Computed values

| crystal | symmetry | case | theory | energy of mixing [meV/atom] | alloy interaction parameter [eV per shared site] | density ρ [g/cm³] | excess volume relative to Vegard's law [%] |
|---|---|---|---|---|---|---|---|
| Al0.875Mo0.125P | F-43m | randomly mixed alloy | DFT (r2SCAN) | 68.5 | 1.253 | 2.69 | 0.4 |
| Cd0.625Mg0.375GeAs2 | I-42d | randomly mixed alloy | r2SCAN+rVV10 | -0.3 | -0.005 | 5.07 | 0.0 |